## IrRhCo$_{2}$ (space group P2/m)
LDA results
remark: another spin order may be lower
magnetic moment per formula unit: 4.17 μB

## Hf$_{2}$ReOs (space group Fm$\bar{3}$m)
r2SCAN results
magnetic moment per formula unit: 0.00 μB

## Mg$_{2}$Mo$_{3}$O$_{8}$ (space group P6$_{3}$mc)
r2SCAN results
magnetic moment per formula unit: 0.00 μB

## RbFeS$_{2}$ (space group C2/c)
r2SCAN results
remark: other calculations of this phase find no net moment
magnetic moment per formula unit: 3.00 μB

## Rb3NaCd2F9 (space group P-3m1)
r2SCAN results
magnetic moment per formula unit: 1.00 μB

## Dy2MgS4 (space group Fd-3m)
r2SCAN results
remark: 4f moments left out
magnetic moment per formula unit: 0.00 μB

## ZrSeS (space group C2/m)
r2SCAN+rVV10 results
magnetic moment per formula unit: 0.00 μB

## ZnAu$_{3}$GaSe$_{4}$ (space group P2/m)
r2SCAN+rVV10 results
magnetic moment per formula unit: 0.00 μB

## rhombohedral Cr2Se3 (space group R-3)
r2SCAN results
magnetic moment per formula unit: 6.00 μB

## Ta$_{3}$S$_{2}$ (space group I4/mmm)
vdW-DF-cx results
magnetic moment per formula unit: 0.00 μB

## Na$_{2}$ScCrO$_{4}$ (space group P2/m)
r2SCAN+rVV10 results
remark: another spin order may be lower
magnetic moment per formula unit: 3.00 μB

## Mo$_{36}$N$_{19}$ (space group Cm)
r2SCAN results
magnetic moment per formula unit: 0.00 μB

## NaBaBP$_{2}$ (space group Fmmm)
r2SCAN results
magnetic moment per formula unit: 0.00 μB

## Gd$_{4}$MgZn (space group P4/mmm)
PBE results
magnetic moment per formula unit: 30.35 μB

## Ba4CoFeN4 (space group P4/mmm)
r2SCAN results
remark: the magnetic order is undecided
magnetic moment per formula unit: 4.89 μB

## Li$_{2}$MgTl (space group Fm$\bar{3}$m)
r2SCAN results
magnetic moment per formula unit: 0.00 μB

## PaUPt2 (space group F-43m)
r2SCAN results
magnetic moment per formula unit: 3.01 μB

## CoNi3Au3In3 (space group P3m1)
TASK results
remark: another spin order may be lower
magnetic moment per formula unit: 1.85 μB

## LuCrO2 (space group P2/c)
r2SCAN+U results
magnetic moment per formula unit: 0.00 μB

## Tc$_{2}$N (space group P6$_{3}$/mmc)
r2SCAN+rVV10 results
magnetic moment per formula unit: 0.00 μB

## Fe2CoPdNi4 (space group C2/m)
LAK results
remark: another spin order may be lower
magnetic moment per formula unit: 11.42 μB

## Ga11Al12Ge2As23 (space group P3m1)
r2SCANh results
magnetic moment per formula unit: 0.00 μB

## In5SnSb3Te (space group P1)
optB86b-vdW results
magnetic moment per formula unit: 0.00 μB

## Sc$_{2}$RhN (space group P4mm)
PBEsol results
magnetic moment per formula unit: 0.00 μB

## 3R-AgScO$_{2}$
r2SCAN results
magnetic moment per formula unit: 0.00 μB

## Ga$_{2}$V$_{3}$O$_{8}$ (space group Cmce)
r2SCAN+rVV10 results
magnetic moment per formula unit: 0.00 μB

## Cs$_{2}$MgAgAs (space group Cmcm)
r2SCAN results
magnetic moment per formula unit: 0.00 μB

## LaPtRh$_{2}$O$_{6}$ (space group Cmmm)
r2SCAN results
remark: the magnetic order is undecided
magnetic moment per formula unit: 0.51 μB

## CoNiTe$_{2}$O$_{2}$ (space group P4mm)
LDA+U results
remark: another spin order may be lower
magnetic moment per formula unit: 2.83 μB

## MnAs2F12 (space group P-1)
HSE06 results
remark: other calculations of this phase find no net moment
magnetic moment per formula unit: 5.00 μB

## K$_{4}$Co$_{2}$W$_{2}$N$_{7}$ (space group P$\bar{1}$)
r2SCAN results
magnetic moment per formula unit: 0.99 μB

## FePt3Ga (space group C2/c)
HSE06 results
magnetic moment per formula unit: 4.18 μB